DFT results

* alpha-Al2O3 [R-3c], (0001) surface, ending in Al over 3 O: r2SCAN empty surface states below conduction bottom 1.59 eV, tensile surface stress averaged over directions -4.3 N/m
* (100)-oriented monoclinic CaGa<sub>4</sub>O<sub>7</sub> surface [C2/c], terminated by a half layer of CaO over 2 O: r2SCAN empty surface states below conduction bottom 0.11 eV, tensile surface stress averaged over directions -0.7 N/m
* (110)-oriented orthorhombic O<sub>6</sub>PdPt<sub>2</sub>Zn surface [Cmmm], terminated by a half layer of ZnPt over 2 O: r2SCAN empty surface states below conduction bottom 0.87 eV, tensile surface stress averaged over directions -1.7 N/m
* (101)-oriented orthorhombic MgN<sub>2</sub>Sr<sub>2</sub> surface [Ibam], terminated by Sr over N: r2SCAN empty surface states below conduction bottom 0.89 eV, tensile surface stress averaged over directions 0.0 N/m
* (100)-oriented orthorhombic MnO<sub>6</sub>Pt<sub>3</sub> surface [Cmmm], terminated by a half layer of O over a half layer of Pt, a half layer of O and MnPtO<sub>2</sub>: r2SCAN empty surface states below conduction bottom 0.33 eV, tensile surface stress averaged over directions 4.0 N/m
* Bi2SiO5 [Cmc21], (110) surface, ending in Bi over O: r2SCAN empty surface states below conduction bottom 0.20 eV, tensile surface stress averaged over directions -0.8 N/m
* (101)-oriented tetragonal BaLa<sub>2</sub>O<sub>5</sub>Pd surface [P4/mbm], terminated by La over 2 O: r2SCAN empty surface states below conduction bottom 1.51 eV, tensile surface stress averaged over directions 0.9 N/m
* (110)-oriented orthorhombic K<sub>2</sub>P<sub>2</sub>Pd surface [Cmcm], terminated by K over P: r2SCAN+rVV10 empty surface states below conduction bottom 0.18 eV, tensile surface stress averaged over directions 0.2 N/m
* Na2Cu2Si4O11 [P-1], (010) surface, ending in Na over O and Si: r2SCAN empty surface states below conduction bottom 0.63 eV, tensile surface stress averaged over directions 0.7 N/m
* (010)-oriented orthorhombic NdO<sub>3</sub>Ti surface [Pnma], terminated by a half layer of NdO over O: r2SCAN+U (remark: 4f levels left out) empty surface states below conduction bottom 0.60 eV, tensile surface stress averaged over directions 2.3 N/m